Calculated properties

formula	space group	functional	computed spin-resolved band gap (one channel) [eV]
AgNi<sub>2</sub>O<sub>4</sub>	R-3m, #166	hybrid DFT (HSE06)	2.24
Fr<sub>3</sub>Mn<sub>2</sub>I<sub>8</sub>	R-3m, #166	hybrid DFT (HSE06)	4.53
SrCrN<sub>3</sub>	P2<sub>1</sub>/m, #11	hybrid DFT (HSE06)	1.58
SrMn4F12	Im-3m	hybrid DFT (HSE06)	8.50
Sr<sub>5</sub>Ca<sub>3</sub>CoFe<sub>7</sub>O<sub>24</sub>	Cm, #8	hybrid DFT (HSE06)	1.60
La<sub>2</sub>MnN<sub>3</sub>	P1, #1	hybrid DFT (HSE06)	1.18
Np3AmO8	R-3m	hybrid DFT (HSE06)	5.24
CaFe2O4-type NaTi<sub>2</sub>O<sub>4</sub>	-	hybrid DFT (HSE06)	4.99